First-principles data

GeSiON2 (P21); r²SCAN; calculated direct band gap deformation potential ∂Eg,dir/∂ln V: -8.45 eV; bulk modulus: 103 GPa
Al2SbP (P-4m2); r2SCAN+rVV10; calculated direct band gap deformation potential ∂Eg,dir/∂ln V: 0.90 eV; bulk modulus: 71.5 GPa